I41/amd SrCu2O2(100) on Fd-3m Si(110); r2SCAN+rVV10; ideal work of separation: 1.52 J m⁻²; minimum atom–atom distance between film and substrate: 1.70 Å; potential step due to the interface dipole: -1.82 eV
PbBrF(001) grown on hexagonal BN(0001); r2SCAN+rVV10; ideal work of separation: 0.25 J m⁻²; minimum atom–atom distance between film and substrate: 3.45 Å; potential step due to the interface dipole: 0.20 eV
Mg3Sn2O7 (Cmc21), (100) slab, O termination above Mg; DFT (r2SCAN); shift of the outer O atoms toward the vacuum, relative to the slab midplane: -0.07 Å
CrMn3Ir12 (P4/mmm); DFT (r2SCAN); worst-axis ρ0λ: 14.4 ×10⁻¹⁶ Ω m²; transport spin polarization Pt: 11 %
MgCoMnO4 (P2/m); r2SCAN+U and HSE06; band center of the strongest IR absorption: 414 cm⁻¹; maximum IR mode intensity: 2332 km/mol; summed IR intensity ΣI_IR: 4742 km/mol; highest polar LO phonon frequency: 704 cm⁻¹
AgHgVO4 (C2); DFT (r2SCAN); energy above the convex hull: 28 meV per atom; cohesive energy of the solid: 4.19 eV per atom; D_calc: 7.08 g/cm3; formation energy per atom including spin-orbit coupling: -1.420 eV per atom
BaAg2Al3 (P6/mmm); DFT (r2SCAN); volume-normalized absorption cross section of a small nanosphere in water (400–700 nm): 18 μm²/μm³; volume-normalized absorption cross section of a small nanosphere in water (700–1350 nm): 4.2 μm²/μm³
Ag2SO4 (I-42m); r2SCAN + spin-orbit coupling; undoped thermopower S at 900 K with relaxation time inversely proportional to the DOS: -670 μV/K
MoSeS on phosphorene; r2SCAN+rVV10; binding energy per unit area: 18.8 meV/Å^2; interface spacing: 3.38 Å; interface dipole barrier: 0.0348 eV
Zn4Te3Se (P-43m); r2SCAN+rVV10; computed smallest direct band-gap energy Eg,dir: 1.58 eV; computed SOC-corrected band gap: 1.34 eV
RhSeF (C2/m); hybrid DFT (HSE06); high-frequency dielectric constant: 6.83; optical refractive index: 2.61; refractive index anisotropy (Δn): 0.880; sub-bandgap reflectance: 0.199; αel: 7.89 Å³ per formula unit
MgSc4ZnO8 (R3m); hybrid DFT (HSE06); a-axis length: 6.202 Å; lattice parameter c: 14.88 Å